Formula; Symmetry; Case; Functional; Result
B3 MgO; -; -; HSE06; lattice thermal conductivity in its best direction at 300 K by the Boltzmann equation in HSE06 122.92 W/(m K)
ilmenite-type MnCoO3; -; (0001) face; r²SCAN; surface energy 1.08 J/m2
Ti2InTlO7; C2, #5; -; PBEsol; "hole mass (harmonic mean over directions) 1.244 m_e; shear modulus (Hill average) 36.33 GPa; Young's modulus (Hill average) 99.24 GPa; highest zone-centre vibration of the computed cell 846.6 cm⁻¹; energy of mixing from In2Ti2O7 and Tl2Ti2O7 in the C2/m structure -0.433 meV/atom; Poisson's ratio (Hill average) 0.366"
BiIn2Sb; I-42d, #122; -; r2SCAN+rVV10; "density 6.42 g/cm³; energy above competing phases 2 meV/atom; cohesive energy 2.78 eV/atom; states at Fermi level 0.00 per eV per atom"